Computed values

Ni2GaAl in Fm-3m by PET-OMat-S (machine-learned potential) → lowest optical phonon frequency at Γ (imaginary shown as negative) 151.6 cm-1